DFT results

| Formula | Space group | Theory | Result |
|---|---|---|---|
| Ga2AlP2As | Imm2, orthorhombic | revPBE | conventional cell volume 270.3 Å³; number of formula units Z 2 |
| MoTiBa2O6 | Fm-3m, cubic | PET-OMat-S (machine-learned potential) | conventional cell volume 544.1 Å³; number of atoms in the cell 40; volume per atom 13.60 Å³ |
| NaCd2GaO4 | I-42m | PBEsol | conventional cell volume 233.8 Å³; number of atoms in the cell 16 |
| ZnLa2Mg | P4/mmm, tetragonal | PBEsol | conventional cell volume 109.4 Å³; number of formula units Z 1 |
| CdHg3Mg8Se12 | P1, triclinic | HSEsol | conventional cell volume (24 atoms) 638.2 Å³ |
| Mg2Cd6Se5Te3 | P3m1, trigonal | GAM | conventional cell volume 531.0 Å³; number of formula units Z 1 |
| Pb8Se5STe2 | F222, orthorhombic | r²SCAN | conventional cell volume 1951 Å³; number of formula units Z 4 |
| CdTiO3 | Pna21 | r²SCAN | conventional cell volume 220.8 Å³; number of atoms in the cell 20; volume per atom 11.04 Å³ |
| ZrCuTlS3 | Cmcm, orthorhombic | r²SCAN | conventional cell volume (Z = 4) 520.3 Å³ |
| TlBaH3 | Pm-3m, cubic | r²SCAN+rVV10 | conventional cell volume 86.10 Å³; number of formula units Z 1 |
| AuAgCs6O2 | P-6m2, hexagonal | PBEsol | conventional cell volume (10 atoms) 371.9 Å³ |
| chalcopyrite cadmium tin arsenide | I-42d, tetragonal | PET-OMat-S (machine-learned potential) | conventional cell volume 473.7 Å³; number of atoms in the cell 16; volume per atom 29.61 Å³ |